Within PBEsol, Ag2PtY3 (P4/mmm, #123) is found to have a cell volume V of 132.8 Å³ and a number of atoms in the cell of 6.
NaLiH4O2BrI (Pm) was studied in LDA, where its unit-cell volume (10 atoms) equals 143.3 Å³.
Within r²SCAN, SSb4Se5 (C2/m, #12) (remark: doubtful) is found to have a volume of the unit cell of 588.4 Å³ and a number of formula units Z of 2.
Pt2AuCu (P4mm) was studied in rev-vdW-DF2, where its unit cell volume equals 60.50 Å³ and its number of atoms in the cell equals 4.
Within SCAN, Ta (Im-3m) is found to have a unit cell volume of 35.11 Å³, a number of atoms in the cell of 2 and a volume per atom of 17.55 Å³.
GaInPSb (R3m, #160) was studied in PBEsol, where its volume of the conventional unit cell (hexagonal axes) equals 648.5 Å³ and its number of formula units Z equals 6.
Within r²SCAN+rVV10, Cu2CSe3 (P2) is found to have a unit-cell volume (72 atoms) of 1279 Å³ and a volume per atom of 17.76 Å³.
PbSSeSn (R3m, #160) was studied in PET-OMAD-S (machine-learned potential), where its volume of the conventional unit cell (hexagonal axes, 12 atoms) equals 311.8 Å³.